Computed values

r2SCAN predicts that LiPS2Se (space group C2/m, no. 12) has a closest P–S contact distance of 1.98 Å, a closest P–Se contact distance of 2.30 Å and a closest Li–S contact distance of 2.57 Å.